TlNi3Y2Ge4 (space group P-4m2, No. 115)
functional: DFT-PBEsol
volume of the conventional unit cell: 170.6 Å³
number of atoms in the cell: 10

orthorhombic NiMnGe (space group Pnma, No. 62)
functional: PET-OMat-S (machine-learned potential)
volume of the conventional unit cell: 156.6 Å³
number of atoms in the cell: 12

V2Te3 (space group R-3, No. 148)
functional: DFT-HSE06
remark: not the ground state; doubtful: the cell isn't fully relaxed
volume of the conventional unit cell (hexagonal axes): 771.5 Å³
number of atoms in the cell: 30

SnAu (space group I4/mmm, No. 139)
functional: optB88-vdW
volume of the conventional unit cell (4 atoms): 99.23 Å³
volume per atom: 24.81 Å³

RbAlAsH (space group P63mc)
functional: DFT-r2SCAN
volume of the conventional unit cell (8 atoms): 186.1 Å³

Rh2Cr (space group I4/mmm, No. 139)
functional: DFT-r2SCAN
volume of the conventional unit cell (Z = 2): 81.12 Å³

In2CS (space group R3m, No. 160)
functional: DFT-PBE
volume of the conventional unit cell (hexagonal axes): 258.6 Å³
number of formula units Z: 3
volume per atom: 21.55 Å³

Ti5O9 (space group C2/m)
functional: DFT-r2SCAN
volume of the conventional unit cell: 307.7 Å³
number of atoms in the cell: 28

CsCl-type PbTe
functional: WC
volume of the conventional unit cell: 59.72 Å³
number of formula units Z: 1

Sr3Zr2TiB6O18 (space group P-1, No. 2)
functional: DFT-r2SCAN
volume of the conventional unit cell: 357.6 Å³
number of formula units Z: 1

SnInAlMgO6 (space group R3, No. 146)
functional: DFT-PBEsol
volume of the conventional unit cell (hexagonal axes): 329.2 Å³
number of atoms in the cell: 30

alpha-MnF4
functional: r2SCAN+U
volume of the conventional unit cell: 964.0 Å³
number of atoms in the cell: 80

SnTiPb2O6 (space group P4/mmm, No. 123)
functional: DFT-r2SCAN
volume of the conventional unit cell: 128.0 Å³
number of atoms in the cell: 10

In2AgAsSe2 (space group I-4m2, No. 119)
functional: r2SCAN+D3(BJ)-ATM
volume of the conventional unit cell (Z = 2): 334.7 Å³

In3Ru (space group P4_2/mnm, No. 136)
functional: DFT-HSE06
volume of the conventional unit cell (Z = 4): 356.8 Å³

MgCN2 (space group R-3m, No. 166)
functional: DFT-r2SCAN
volume of the conventional unit cell (hexagonal axes, Z = 3): 129.6 Å³